First-principles data

At the HSE06 with spin–orbit coupling level, electrons in SrRh2(P2O7)2 (P-1) shows a Seebeck coefficient at 300 K (doping 1e+18 per cm³) of -619 μV/K, a Seebeck coefficient at 300 K (doping 1e+19 per cm³) of -422 μV/K, a Seebeck coefficient at 300 K (doping 1e+20 per cm³) of -237 μV/K and a Seebeck coefficient at 300 K (doping 1e+21 per cm³) of -94 μV/K.
At the r2SCAN with spin–orbit coupling level, mobile holes (h⁺) in ZnSb2F8 (C2/m) shows a Seebeck coefficient at 300 K (doping 1e+18 per cm³) of 722 μV/K, a Seebeck coefficient at 300 K (doping 1e+19 per cm³) of 524 μV/K, a Seebeck coefficient at 300 K (doping 1e+20 per cm³) of 327 μV/K and a Seebeck coefficient at 300 K (doping 1e+21 per cm³) of 138 μV/K.
At the r2SCAN with spin–orbit coupling level, mobile holes (h⁺) in Zn(HSO4)2 (P21/c) shows a Seebeck coefficient at 300 K (doping 1e+18 per cm³) of 638 μV/K, a Seebeck coefficient at 300 K (doping 1e+19 per cm³) of 440 μV/K, a Seebeck coefficient at 300 K (doping 1e+20 per cm³) of 249 μV/K and a Seebeck coefficient at 300 K (doping 1e+21 per cm³) of 102 μV/K.
At the r2SCAN with spin–orbit coupling level, conduction electrons in Mg4TiN4 (P-1) shows a Seebeck coefficient at 300 K (doping 1e+18 per cm³) of -408 μV/K, a Seebeck coefficient at 300 K (doping 1e+19 per cm³) of -217 μV/K and a Seebeck coefficient at 300 K (doping 1e+20 per cm³) of -72 μV/K.